Simulation summary

Calculations on In₃P₂As in Pmm2 with PBEsol yield a volume of the unit cell of 315.3 Å³, a number of formula units Z of 2 and a volume per atom of 26.27 Å³.